First-principles data

CrGaO4Zn (#74) by r2SCAN+U and HSE06 => highest LO frequency of the IR-active modes 708 cm^-1
C3H5LiO2 (P21/c) by r2SCAN and r2SCAN+rVV10 => highest LO frequency of the IR-active modes 3112 cm^-1